First-principles data

At the SevenNet-0 (machine-learned potential) level, SrLaPt4 in C2/m (remark: doubtful: it relaxed to a cell whose proportions differ from the given one's by over 8%) shows a unit cell volume (Z = 2) of 282.8 Å³.
According to SevenNet-l3i5+D3(BJ) (machine-learned potential), SrLa₂SnO₆ in R32 has a unit cell volume (hexagonal axes, Z = 3) of 530.8 Å³.
At the r2SCAN level, LaNiPt₂ in R3̄m shows a unit cell volume (hexagonal axes) of 648.0 Å³ and a number of formula units Z of 9.
According to PBEsol, MoWCo₄ in F4̄3m has a unit cell volume of 278.2 Å³, a number of formula units Z of 4 and a volume per atom of 11.59 Å³.
According to PBEsol, Ag₇Ge in Fm3̄m has a unit cell volume (32 atoms) of 534.4 Å³.
According to HSE06, Cu₂InGaSe₂Te₂ in C2 has a unit cell volume of 420.2 Å³ and a number of formula units Z of 2.
At the PET-OMat-S (machine-learned potential) level, barium (Ba) in Im3̄m shows a unit cell volume (2 atoms) of 127.7 Å³.
At the PBEsol level, ordered Mg₀.₅Cd₀.₅GeP₂ in I4̄ shows a unit cell volume of 352.4 Å³ and a number of atoms in the cell of 16.
At the PBEsol+D3(BJ) level, ε-indium monoselenide shows a unit cell volume of 217.5 Å³ and a number of formula units Z of 4.
According to PBEsol, Hg2Sn2BiAs3 in C2 has a unit cell volume (16 atoms) of 475.9 Å³.
According to r2SCAN, Ac₂BiPo in R3̄m has a unit cell volume (hexagonal axes) of 489.4 Å³, a number of atoms in the cell of 12 and a volume per atom of 40.78 Å³.
According to r2SCAN, Y₃RuPb₃Ge₂ in P6̄2m has a unit cell volume (9 atoms) of 214.1 Å³.
At the r2SCAN level, La₂SeS in P4/mmm shows a unit cell volume of 108.1 Å³, a number of formula units Z of 1 and a volume per atom of 27.03 Å³.
According to r²SCAN+rVV10, NaGaOS in Cmc2₁ has a unit cell volume of 269.3 Å³ and a number of atoms in the cell of 16.
According to LDA, CdCoS₂ in R3m (remark: doubtful) has a unit cell volume (hexagonal axes) of 221.8 Å³ and a number of atoms in the cell of 12.
At the r²SCAN+rVV10 level, Cs4Sn3Br12 in R-3m shows a unit cell volume (hexagonal axes) of 2093 Å³, a number of formula units Z of 3 and a volume per atom of 36.72 Å³.
According to Hartree-Fock+SOC, Ca2AlSbO6 in C2/m has a unit cell volume (20 atoms) of 219.7 Å³ and a volume per atom of 10.98 Å³.
At the r²SCAN+rVV10 level, K₂TlAsS₃ in P2₁3 shows a unit cell volume (Z = 4) of 798.0 Å³ and a volume per atom of 28.50 Å³.
According to HSE06+D3, ordered Ga₀.₅Al₀.₅Te in R3m has a unit cell volume (hexagonal axes) of 347.0 Å³ and a number of atoms in the cell of 12.
According to PBEsol, Ba₂SrRhSe₆ in Fm3̄m has a unit cell volume of 1144 Å³, a number of formula units Z of 4 and a volume per atom of 28.59 Å³.
At the PBE+D3(BJ) level, WSTe in R3m shows a unit cell volume (hexagonal axes) of 185.1 Å³, a number of atoms in the cell of 9 and a volume per atom of 20.56 Å³.
According to r²SCAN+rVV10, MnCr2O8 in P-3 has a unit cell volume (Z = 1) of 141.4 Å³.
According to PBEsol, InAlSb₂ in P4̄m2 has a unit cell volume of 254.9 Å³ and a number of formula units Z of 2.
At the MS-PBEl level, barium hexafluorosilicate (BaSiF₆) in Fm3̄m shows a unit cell volume (Z = 4) of 646.5 Å³ and a volume per atom of 20.20 Å³.
According to r2SCAN, LaPd₈Cu₄ in I4/mmm has a unit cell volume of 395.7 Å³ and a number of formula units Z of 2.
According to SevenNet-l3i5 (machine-learned potential), BaAl₂ZrO₆ in I4̄2m has a unit cell volume of 220.8 Å³ and a number of formula units Z of 2.
At the r2SCAN level, LiMg3Zn6Al2 in R3m shows a unit cell volume (hexagonal axes) of 590.0 Å³ and a number of atoms in the cell of 36.
At the r²SCAN+U level, LiNiVO4 in P2/c shows a unit cell volume (Z = 4) of 275.2 Å³.
According to PET-OMat-S (machine-learned potential), beta-NiZn in Pm-3m has a unit cell volume (2 atoms) of 24.04 Å³.
According to PET-OMat-S+D3(BJ) (machine-learned potential), ordered MgSb₀.₅P₁.₅ in Cmc2₁ has a unit cell volume (24 atoms) of 587.5 Å³ and a volume per atom of 24.48 Å³.
According to r2SCAN, ilmenite-type NaNbO3 in R-3 has a unit cell volume (hexagonal axes, 30 atoms) of 384.0 Å³.
At the r²SCAN+rVV10 level, La3BiS2 in P-3m1 shows a unit cell volume (6 atoms) of 171.8 Å³.